Simulation summary

SrLaFeO$_{4}$ (#107) / DFT (r2SCAN) / magnetisation μ_0M computed with the r²SCAN functional 0.00 T